an independent-particle absorption spectrum (r2SCAN, shifted to G0W0's gap) gives Mg3NiO4 [Pm-3m] (gap: G0W0, wavelength: 248, thickness: 500) a calculated absorption onset offset E_onset − Eg of 0.29 eV, a refractive index at a wavelength of 248 nm of 3.07 and a birefringence at 248 nm of 0.000.